DFT results

[r2SCAN+rVV10] Ba4AuSe3 [#47]: magnetic moment on the gold atom = 0.05 μB
[DFT (r2SCAN)] Mn2RhGe [#216]: magnetic moment on the rhodium atom = 0.03 μB, magnetic moment on the germanium atom = 0.05 μB
[r2SCAN+rVV10] Tl3Sc2VSe6 [#12]: magnetic moment on the vanadium atom = 1.91 μB
[r2SCAN+rVV10] TlAm2I6 [P-31m]: magnetic moment on the americium atom = 6.36 μB, magnetic moment on the iodine atom = -0.04 μB